First-principles data

With r2SCAN meta-GGA, we obtain for rhodium dioxide (space group Pa3̄) a saturation magnetisation μ_0M_s of 0.33 T and a degree of spin polarisation at the Fermi energy of 29 %. Calculations on Ga₂Sr₅Ge (space group I4/mcm) with r2SCAN meta-GGA yield a saturation magnetisation μ_0M_s of 0.062 T and a degree of spin polarisation at the Fermi energy of 62 %. With r²SCAN+U, we obtain for NpSrBr₆ (space group R3̄) a saturation magnetisation μ_0M_s of 0.12 T. Calculations on Ba8RhCu2 (space group C2/m) with r²SCAN+rVV10 yield a saturation magnetisation μ_0M_s of 0.019 T and a degree of spin polarisation at the Fermi energy of 1 %. Calculations on CaLaCoFeO6 (space group Pc) with r²SCAN+U yield a saturation magnetisation μ_0M_s of 0.63 T. With r²SCAN+U+rVV10, we obtain for VCuK₂Cl₆ (space group C2) a saturation magnetisation μ_0M_s of 0.10 T. With r²SCAN+rVV10, we obtain for TiCoTe₂ (space group Cmce) a saturation magnetisation μ_0M_s of 0.13 T and a degree of spin polarisation at the Fermi energy of -41 %. Calculations on SnY₄Se₂ (space group Cmcm) with r²SCAN+rVV10 yield a saturation magnetisation μ_0M_s of 0.018 T and a degree of spin polarisation at the Fermi energy of -10 %.